Computed values

MnRh$_2$Ir$_8$ [C2/m] by r2SCAN => Mn 3d projected DOS at the Fermi level (states/eV per Mn atom) 0.60, Rh 4d projected DOS at the Fermi level (states/eV per Rh atom) 1.03, Ir 5d projected DOS at the Fermi level (states/eV per Ir atom) 0.85
FeNi$_3$B$_2$ [Fmm2] by LDA => near-Fermi-level density of states (DOS, window half-width ≈ 0.4 eV) 0.774 states/eV per atom, degree of spin polarisation around E$_F$ -28.67 %, largest on-site spin moment 1.905 Bohr magnetons
V$_6$Ge$_2$B [P$\bar{6}$2m] by r2SCAN => main component V$_{zz}$ of the EFG tensor at Ge 11.5 ×10²¹ V/m², EFG asymmetry parameter η at the Ge site 0.01, magnitude of the Ge quadrupole coupling constant 54.5 MHz, highest Ge NQR frequency 9.09 MHz, main component V$_{zz}$ of the EFG tensor at B -0.11 ×10²¹ V/m², EFG asymmetry parameter η at the B site 0.04
Ir2Cu3Zn3 [Pmmm], 193Ir Mössbauer spectrum by r2SCAN => isomer shift (IS) at the Ir site relative to Ir metal -0.82 mm/s
Pt$_2$ZnAl [P4/mmm] by r2SCAN => compression modulus 198 GPa
CaYPd$_2$ [P4/mmm] by r2SCAN => energy width ΔE of the hyperbolic window 0.00 eV, mean imaginary part of the interband dielectric function from 800 to 2500 nm 21
Ti-terminated 211 MAX-type Ti$_2$GaC(0001) covered by TiAl(101) by r2SCAN+rVV10 => W$_{sep}$ 4.10 J/m², work of adhesion (limited to the metal's work of cohesion) 4.09 J/m², contact angle 0 degrees, vertical distance across the interface 2.46 Å
BaCa$_5$O$_6$ [C2/m], -1.5% (001) biaxial strain by r2SCAN => energy difference ΔE with respect to the unstrained lattice 4.993 meV per atom, mean in-plane stress (negative in compression) -3.335 GPa